With DFT-PBEsol, we obtain for InGaAl2O6 [Cm] a volume of the unit cell of 215.1 Å³, a number of formula units Z of 2 and a volume per atom of 10.75 Å³.

Calculations on monoclinic AcLi₂BSe₃S [No. 8] with DFT (r2SCAN) yield a volume of the unit cell (Z = 2) of 338.4 Å³ and a volume per atom of 21.15 Å³.

With optB88-vdW, we obtain for Th3P4-type Nd₃Te₄ a volume of the unit cell of 870.5 Å³ and a number of atoms in the cell of 28.

Calculations on GaAlAsSb [Pmm2] with PET-MAD-S 1.6 (machine-learned potential) yield a volume of the unit cell of 103.7 Å³ and a number of formula units Z of 1.

Calculations on rhombohedral CdK₂Cs₂As₂ [No. 166] with DFT-PBEsol yield a volume of the unit cell (hexagonal axes, 21 atoms) of 884.1 Å³.

With DFT (r2SCAN), we obtain for Al2Ga2Sb3Bi [Pmm2] a volume of the unit cell (8 atoms) of 239.1 Å³.

Calculations on trigonal CoFe₅Mn₂ [No. 156] with MEAM (force field) yield a volume of the unit cell (Z = 1) of 94.29 Å³ and a volume per atom of 11.79 Å³.

Calculations on hexagonal AuNaTe [No. 194] with DFT-PBE yield a volume of the unit cell (Z = 2) of 166.8 Å³.